## WRu2In in Fm-3m
DFT-r2SCAN results
cell volume: 247.9 Å³
number of atoms in the cell: 16

## Ga$_3$Pd$_2$La in P6/mmm
DFT-PBEsol results
cell volume: 107.5 Å³
number of formula units Z: 1

## δ-Ga$_3$Ni$_5$
DFT-PBEsol results
cell volume: 183.1 Å³
number of atoms in the cell: 16
volume per atom: 11.44 Å³

## Mg$_3$Cd$_3$SSe$_5$ in P3m1
MACE-MPA-0+D3(BJ) (machine-learned potential) results
cell volume (12 atoms): 322.9 Å³

## Mg$_5$S$_4$Se in I$\bar{4}$m2
RPBE results
cell volume: 502.3 Å³
number of formula units Z: 2

## Os$_7$Tc$_2$C in P6$_3$/mmc
DFT-r2SCAN results
cell volume (Z = 2): 263.6 Å³

## ZnCu$_2$Ti in Fm$\bar{3}$m
DFT-PBEsol results
cell volume (16 atoms): 206.5 Å³

## Cu$_3$Co in Pmmm
DFT (LDA) results
cell volume (4 atoms): 42.79 Å³

## RuCoSi4 in R-3m
DFT-PBEsol results
cell volume (hexagonal axes): 245.1 Å³
number of atoms in the cell: 18

## Ir$_2$Ti in Cmmm
DFT-PBEsol results
cell volume (Z = 4): 171.6 Å³

## ordered Sn$_{0.5}$Ge$_{0.5}$Se in P2$_1$/m
DFT (LDA) results
cell volume: 190.6 Å³
number of atoms in the cell: 8
volume per atom: 23.83 Å³

## NbTiCN in I4$_1$md
PET-OMat-S (machine-learned potential) results
cell volume: 170.1 Å³
number of formula units Z: 4
volume per atom: 10.63 Å³